First-principles data

compound & space group & theory & result \\
\hline
HfMoN$_{2}$ & P-6m2, No. 187 & PET-OMat-S (machine-learned potential) & volume of the conventional unit cell (Z = 1) 50.49 Å³ \\
body-centered cubic titanium & - & PBEsol+SOC & volume of the conventional unit cell (2 atoms) 33.02 Å³; volume per atom 16.51 Å³ \\
silicon carbide & P-6m2, No. 187 & PET-OMat-S (machine-learned potential) & volume of the conventional unit cell 18.29 Å³; number of formula units Z 1 \\
Sr$_{2}$Pt$_{7}$Ga$_{12}$ & P-6, No. 174 & BEEF-vdW & volume of the conventional unit cell 388.9 Å³; number of atoms in the cell 21 \\
Ca$_{6}$N$_{3}$IF$_{2}$ & P-3m1, No. 164 & r2SCANh & volume of the conventional unit cell (12 atoms) 211.8 Å³; volume per atom 17.65 Å³ \\
Rb$_{2}$Mg$_{2}$Te$_{3}$ & Pnma, No. 62 & r2SCAN+rVV10 & volume of the conventional unit cell (Z = 4) 1021 Å³ \\
PtTeCl$_{2}$ & P-1, No. 2 & rVV10 & volume of the conventional unit cell 199.5 Å³; number of formula units Z 2 \\
ordered WTiS$_{2.5}$Te$_{1.5}$ & Cm, No. 8 & PBE+D3(BJ) & volume of the conventional unit cell (24 atoms) 483.4 Å³; volume per atom 20.14 Å³ \\
Mo$_{7}$Si$_{3}$ & P1, No. 1 & r2SCAN & volume of the conventional unit cell 1160 Å³; number of atoms in the cell 80; volume per atom 14.50 Å³ \\
ordered Cd$_{0.4}$Zn$_{0.6}$Se$_{0.4}$Te$_{0.6}$ & Cm, No. 8 & PBEsol & volume of the conventional unit cell 561.0 Å³; number of atoms in the cell 20 \\
bismuth selenide & Pnma, No. 62 & r2SCAN & volume of the conventional unit cell 594.2 Å³; number of formula units Z 4; volume per atom 29.71 Å³ \\
TlPuVO$_{6}$ & C2, No. 5 & r2SCAN+U & volume of the conventional unit cell (Z = 2) 329.6 Å³; volume per atom 18.31 Å³ \\